First-principles data

| crystal | space group | case | method | result | measured |
|---|---|---|---|---|---|
| cubic LiZnSb | - | - | r2SCAN meta-GGA | heat capacity at constant volume (50 K) 24.3 J/(mol K); heat capacity at constant volume (100 K) 46.5 J/(mol K); heat capacity at constant volume (200 K) 64.2 J/(mol K); heat capacity at constant volume (298 K) 69.6 J/(mol K); heat capacity at constant volume (600 K) 73.5 J/(mol K); heat capacity at constant volume (1000 K) 74.4 J/(mol K) | - |
| Nb₁₄S₅ | Pnma, orthorhombic | - | r2SCAN meta-GGA | energy above hull (E_hull) 0.0 meV/atom; cohesion energy 6.17 eV/atom; total DOS at the Fermi energy 0.50 per eV per atom; γ_bare 22.4 mJ/(mol K²); mass density 7.76 g/cm3 | - |
| Ba3Pd3Zn8 | Immm | - | r2SCAN meta-GGA | energy above hull (E_hull) 64 meV/atom; cohesion energy 2.53 eV/atom; total DOS at the Fermi energy 0.47 per eV per atom; γ_bare 15.4 mJ/(mol K²); mass density 6.74 g/cm3 | - |
| TiAlO₃ | R3̄, rhombohedral | (0001) biaxial strain, ε = -0.5% | PBEsol+DMFT | Sommerfeld constant 21.850 mJ/(mol K²) | - |
| SrCa₂Te₃ | P3̄m1, trigonal | - | r2SCAN meta-GGA | min. optical phonon freq. at Γ (imag. as negative) 68.27 cm^-1; average linear thermal expansion coefficient at 300 K 14.98 ppm/K; linear thermal expansion coefficient perpendicular to the c axis at 300 K 15.02 ppm/K; c-axis coefficient of thermal expansion (CTE) at 300 K 14.89 ppm/K; Grüneisen γ(300 K) 1.463; molar heat capacity at constant pressure and 300 K 148.38 J/(mol K) | - |
| Ru2Ir9Co | P4/mmm | +1.2% biaxial strain in the (001) plane | PBEsol+DMFT | Sommerfeld constant 29.58 mJ/(mol K²) | - |
| BaCaMg | P4/nmm | - | r2SCAN meta-GGA | energy above hull (E_hull) 67 meV/atom; cohesion energy 1.94 eV/atom; total DOS at the Fermi energy 0.86 per eV per atom; γ_bare 6.09 mJ/(mol K²); mass density 2.46 g/cm3 | - |
| C₂H₅Li₂NO₆S | Pna2₁, orthorhombic | - | r2SCAN+rVV10 | heat capacity at constant volume (50 K) 39 J/(mol K); heat capacity at constant volume (100 K) 85 J/(mol K); heat capacity at constant volume (200 K) 153 J/(mol K); heat capacity at constant volume (298 K) 202 J/(mol K); heat capacity at constant volume (600 K) 296 J/(mol K); heat capacity at constant volume (1000 K) 352 J/(mol K) | - |
| LiPbAs | R3̄m, rhombohedral | - | r2SCAN+rVV10 | energy above hull (E_hull) 0.0 meV/atom; cohesion energy 3.04 eV/atom; total DOS at the Fermi energy 0.005 per eV per atom; γ_bare 0.036 mJ/(mol K²); mass density 6.63 g/cm3; ΔH_f (incl. SOC) -0.412 eV/atom | - |
| C2H10N2O12S4Zn3 | C2/c | - | r2SCAN+rVV10 | heat capacity at constant volume (50 K) 102 J/(mol K); heat capacity at constant volume (100 K) 211 J/(mol K); heat capacity at constant volume (200 K) 340 J/(mol K); heat capacity at constant volume (298 K) 429 J/(mol K); heat capacity at constant volume (600 K) 594 J/(mol K); heat capacity at constant volume (1000 K) 693 J/(mol K) | - |
| ScNiCoGe | F-43m | at 15 GPa | PBEsol+DMFT | Sommerfeld constant 12.076 mJ/(mol K²) | - |
| CaBi₂HfO₆ | R3, rhombohedral | - | r2SCAN meta-GGA | phonon entropy at 50 K 30 J/(mol K); phonon entropy at 100 K 81 J/(mol K); phonon entropy at 200 K 177 J/(mol K); phonon entropy at 298 K 254 J/(mol K); phonon entropy at 600 K 411 J/(mol K); phonon entropy at 1000 K 535 J/(mol K) | - |
| crystalline FeGa | - | - | r2SCAN meta-GGA | volume change on formation from the elements -14.25 %; heat of formation -19.98 kJ/mol; energy above the convex hull of competing phases 2.14 kJ/mol; modulus of elasticity 140.000 GPa; bulk modulus of elasticity 130.0 GPa; shear modulus of elasticity 53.0 GPa | - |
| InHfS₂ | P3m1, trigonal | - | r2SCAN+rVV10 | energy above hull (E_hull) 58 meV/atom; cohesion energy 5.17 eV/atom; total DOS at the Fermi energy 0.41 per eV per atom; γ_bare 3.88 mJ/(mol K²); mass density 6.28 g/cm3; ΔH_f (incl. SOC) -1.293 eV/atom | - |
| TaCo₂Al₅ | I4/mmm, tetragonal | (100) face, slab thickness = 7.8 Å | PBEsol+DMFT | Sommerfeld constant 19.200 mJ/(mol K²) | - |
| TaNbW2B4 | Pmm2 | - | r2SCAN meta-GGA | energy above hull (E_hull) 0.0 meV/atom; cohesion energy 7.52 eV/atom; total DOS at the Fermi energy 0.35 per eV per atom; γ_bare 6.56 mJ/(mol K²); mass density 13.17 g/cm3; ΔH_f (incl. SOC) -0.629 eV/atom | - |
| Cd₄As₅P₃ | P2, monoclinic | - | PET-OMAD-S (machine-learned potential) | average linear thermal expansion coefficient at 300 K 9.362 ppm/K; Grüneisen γ(300 K) 0.726; molar heat capacity at constant pressure and 300 K 280.7 J/(mol K); third-law entropy at 298.15 K 440.5 J/(mol K) | - |
| Sc5Ge4 | Pnma | - | r2SCAN meta-GGA | heat capacity at constant volume (50 K) 50.4 J/(mol K); heat capacity at constant volume (100 K) 135.0 J/(mol K); heat capacity at constant volume (200 K) 194.4 J/(mol K); heat capacity at constant volume (298 K) 210.6 J/(mol K); heat capacity at constant volume (600 K) 220.5 J/(mol K); heat capacity at constant volume (1000 K) 223.2 J/(mol K) | - |
| Y₂RhGa | P4/mmm, tetragonal | - | r2SCAN meta-GGA | energy above hull (E_hull) 61 meV/atom; cohesion energy 4.89 eV/atom; total DOS at the Fermi energy 0.55 per eV per atom; γ_bare 5.24 mJ/(mol K²); mass density 6.79 g/cm3 | - |
| monoclinic CoGe | - | - | r2SCAN meta-GGA | energy above hull (E_hull) 58 meV/atom; cohesion energy 4.35 eV/atom; total DOS at the Fermi energy 0.48 per eV per atom; γ_bare 2.26 mJ/(mol K²); mass density 8.42 g/cm3 | density 8.24 g/cm³ (Ni3Sn4 type, pycnometric) |
| In₂CrVO₆ | R3, rhombohedral | - | r2SCAN+U | heat capacity at constant volume (50 K) 22 J/(mol K); heat capacity at constant volume (100 K) 68 J/(mol K); heat capacity at constant volume (200 K) 149 J/(mol K); heat capacity at constant volume (298 K) 191 J/(mol K); heat capacity at constant volume (600 K) 232 J/(mol K); heat capacity at constant volume (1000 K) 243 J/(mol K) | - |
| CuNi₃Sn₃ | Cm, monoclinic | - | PBEsol+DMFT | Sommerfeld constant 8.470 mJ/(mol K²) | - |
| Hf₆FeSe₂ | P6̄2m, hexagonal | - | PBEsol+DMFT | Sommerfeld constant 12.969 mJ/(mol K²) | - |
| Cs₄Ag₃CaF₁₂ | Im3̄m, cubic | - | r2SCAN meta-GGA | energy above hull (E_hull) 30 meV/atom; cohesion energy 3.67 eV/atom; total DOS at the Fermi energy 0.13 per eV per atom; γ_bare 6.2 mJ/(mol K²); mass density 5.27 g/cm3 | - |